{"compound": "tetragonal LiYO2", "method": "DFT (r2SCAN)", "unit cell volume [Å³]": 204.3, "number of atoms in the cell": 16}
{"compound": "CaNi2SbBi", "space_group": "P4/nmm, No. 129", "method": "DFT (PBE)", "conventional cell volume [Å³]": 212.3, "number of formula units Z": 2}